Q: What does GGA-PBEsol give for a sheet of In2Sb2STe5?
A: The formation energy is -0.18 eV atom⁻¹.

Task: estimate the the Bethe-Salpeter equation (on r²SCAN's bands) result for Ta7Cu3O19 [P63/m].
Answer: S_1 exciton binding energy (BSE) 0.248 eV and energy of the first non-dark singlet exciton relative to the lowest singlet 0.000 meV

Q: What does r²SCAN give for VTa14 [P42/mnm]?
A: The Drude plasma energy ħΩ_p is 1.75 eV, the √⟨v_F²⟩ is 1.65 ×10⁵ m/s, the ρ_0λ product is 30.5 ×10⁻¹⁶ Ω m², the lowest Drude plasma frequency is 1.74 eV, the largest principal plasma frequency is 1.76 eV and the resistivity scaling figure of merit ρλ for the best axis is 29.9 ×10⁻¹⁶ Ω m².

Q: What does r²SCAN with HSE06 band edges give for Cr3Ge on BP(110) (remark: this method failed its lab check)?
A: The Schottky barrier height for electrons is 1.49 eV and the Schottky barrier height for holes is 0.46 eV.

Q: What does r²SCAN give for Ti2NbAlB8 [P6/mmm]?
A: The shear modulus μ is 193 GPa, the Young's modulus E is 459 GPa, the transverse contraction ratio is 0.19, the crystal density is 4.80 g/cc, the bulk modulus B is 242 GPa and the universal anisotropy index (5G_V/G_R + K_V/K_R − 6) is 0.57.

Q: What does r²SCAN give for SiC [Pnnm] (at 6 gigapascals)?
A: The frequency of the lowest Γ-point optical mode (negative values denote imaginary frequencies) is 199.7 1/cm.

Task: estimate the GGA-PBEsol result for the (1 0 0) facet of ordered PbS0.5Se0.5 [Pmn21] (4.3 Å thick film).
Answer: surface ionization energy 4.85 eV

Task: estimate the GGA-PBEsol result for ordered NaCuSe0.5Te0.5 [P-6m2].
Answer: formation energy -0.50 eV atom⁻¹

Q: What does GGA-PBEsol give for BeHgMgS3 [Imm2]?
A: The frequency of the lowest Γ-point optical mode (negative values denote imaginary frequencies) is 37.57 1/cm, the average electronic part of the relative permittivity is 6.086 and the n_avg (long-wavelength limit, mean over directions) is 2.467.

Task: estimate the r²SCAN+U result for CeOF [P4/nmm].
Answer: mean net atomic charge of Ce from Bader analysis 2.19 e, mean net atomic charge of O from Bader analysis -1.35 e and mean net atomic charge of F from Bader analysis -0.84 e

Task: estimate the r²SCAN result for Al2SeO6 [P321].
Answer: BTE-calculated LTC along the a axis at 300 K using r2SCAN 17.72 W m-1 K-1, r2SCAN lattice thermal conductivity κ_L in the b direction at 300 K from the phonon Boltzmann equation 17.72 W m-1 K-1, c-axis phonon thermal conductivity κ_ph at T = 300 K (Boltzmann transport equation, r²SCAN meta-GGA) 19.28 W m-1 K-1, κ-weighted median phonon MFP (r2SCAN, BTE, 300 K) 67.4 nm, average LTC at 300 K excluding isotope scattering, from r2SCAN Boltzmann transport calculations 18.63 W m-1 K-1 and proportion of heat-carrying phonon scattering due to four-phonon interactions in an r2SCAN BTE calculation at 300 K 1.4 %

Q: What does r²SCAN give for La at the Hf position next to Li at an interstitial site in monoclinic HfO2?
A: The (+2/+1) CTL above the VBM is -0.37 eV and the (+1/0) CTL above the VBM is 0.03 eV.